First-principles data

CrFe2B4 (Immm) by r2SCAN meta-GGA → unit cell volume 110.2 Å³, number of formula units Z 2
rock salt zinc(II) selenide by TPSS → unit cell volume 149.7 Å³, number of formula units Z 4
Hf2Zr2NbN5 (Imm2) by GGA-PBEsol → conventional cell volume 227.6 Å³, number of formula units Z 2
As$_{6}$LaY$_{5}$ (C2/m, monoclinic) by r2SCAN meta-GGA → volume of the conventional unit cell 613.3 Å³, number of formula units Z 2, volume per atom 25.55 Å³